Computed values

Q: What does r²SCAN, harmonic give for Ag1 Ga1 S2 (space group P3m1, trigonal)?
A: The high-to-low edge ratio of the lowest-lying vibrational band gap at the r2SCAN level (1 if no gap opens) is 1.07, the DFT-r2SCAN zero point energy is 32.3 meV atom⁻¹ and the vibrational entropy S_vib at 298 K (r2SCAN) is 148.0 J/(mol K).
In the lab, Ag1 Ga1 S2 (I-42d) shows a standard entropy of 145.1 J/(mol K) (298 K, EMF).

Task: estimate the r²SCAN+rVV10, harmonic result for BeTe (space group Pnma).
Answer: high-to-low edge ratio of the lowest-lying vibrational band gap at the r2SCAN level (1 if no gap opens) 2.06, DFT-r2SCAN zero point energy 50.6 meV atom⁻¹ and vibrational entropy S_vib at 298 K (r2SCAN) 55.0 J/(mol K)

Task: estimate the r²SCAN+rVV10, harmonic result for Be2 Cu1 Ga1 Te4 (space group I-42m, tetragonal).
Answer: high-to-low edge ratio of the lowest-lying vibrational band gap at the r2SCAN level (1 if no gap opens) 1.06, DFT-r2SCAN zero point energy 37.8 meV atom⁻¹ and vibrational entropy S_vib at 298 K (r2SCAN) 263.2 J/(mol K)

Task: estimate the r²SCAN+rVV10, harmonic result for As2 Ba2 Ca2 O1 (space group I4/mmm, tetragonal).
Answer: high-to-low edge ratio of the lowest-lying vibrational band gap at the r2SCAN level (1 if no gap opens) 1, DFT-r2SCAN zero point energy 29.7 meV atom⁻¹ and vibrational entropy S_vib at 298 K (r2SCAN) 252.0 J/(mol K)